* rock salt TiN (Fm-3m, #225): r²SCAN phonon-limited resistivity at 300 K along the best direction in r2SCAN, with any correction for spin-orbit coupling 16.48 μΩ cm